DFT results

According to r²SCAN, Sn₂PtMg₂ (P-1) has a distance to the convex hull of 81 meV/atom, a cohesive energy per atom of 3.56 eV per atom, a density of states at the Fermi level of 0.35 per eV per atom, a band value of the electronic specific heat coefficient of 4.15 mJ/(mol K²), a crystal density of 7.26 g/cm³ and a spin-orbit-corrected formation energy per atom of -0.426 eV per atom.
At the r²SCAN level, SnZn₁₁ (I4₁/amd) shows a distance to the convex hull of 61 meV/atom, a cohesive energy per atom of 1.56 eV per atom, a density of states at the Fermi level of 0.21 per eV per atom, a band value of the electronic specific heat coefficient of 6.0 mJ/(mol K²), a crystal density of 7.36 g/cm³ and a spin-orbit-corrected formation energy per atom of 0.062 eV per atom.
At the r²SCAN level, Ga₂Au₇Ag₂ (Immm) shows a distance to the convex hull of 21 meV/atom, a cohesive energy per atom of 3.32 eV per atom, a density of states at the Fermi level of 0.26 per eV per atom, a band value of the electronic specific heat coefficient of 6.6 mJ/(mol K²), a crystal density of 14.8 g/cm³ and a spin-orbit-corrected formation energy per atom of -0.100 eV per atom.
According to r²SCAN, TiPt2Au (Pmmn) has a distance to the convex hull of 34 meV/atom, a cohesive energy per atom of 5.59 eV per atom, a density of states at the Fermi level of 0.39 per eV per atom, a band value of the electronic specific heat coefficient of 3.68 mJ/(mol K²), a crystal density of 16.88 g/cm³ and a spin-orbit-corrected formation energy per atom of -0.714 eV per atom.
At the r²SCAN level, AuCoNb (I4mm) shows a distance to the convex hull of 62 meV/atom, a cohesive energy per atom of 4.92 eV per atom, a density of states at the Fermi level of 0.33 per eV per atom, a band value of the electronic specific heat coefficient of 2.31 mJ/(mol K²), a crystal density of 12.59 g/cm³ and a spin-orbit-corrected formation energy per atom of -0.089 eV per atom.
According to r²SCAN, Cr₃N₂ (R-3c) has a distance to the convex hull of 233 meV/atom, a cohesive energy per atom of 4.46 eV per atom, a density of states at the Fermi level of 0.36 per eV per atom, a band value of the electronic specific heat coefficient of 4.20 mJ/(mol K²) and a crystal density of 6.21 g/cm³.
According to r²SCAN, Ru₂SrGe₂ (I4/mmm) has a distance to the convex hull of 0.0 meV/atom, a cohesive energy per atom of 4.98 eV per atom, a density of states at the Fermi level of 0.36 per eV per atom, a band value of the electronic specific heat coefficient of 4.25 mJ/(mol K²) and a crystal density of 7.50 g/cm³.
According to r²SCAN, Ba2AuGeSi2 (Fmmm) has a distance to the convex hull of 0.0 meV/atom, a cohesive energy per atom of 4.13 eV per atom, a density of states at the Fermi level of 0.15 per eV per atom, a band value of the electronic specific heat coefficient of 2.10 mJ/(mol K²), a crystal density of 6.21 g/cm³ and a spin-orbit-corrected formation energy per atom of -0.692 eV per atom.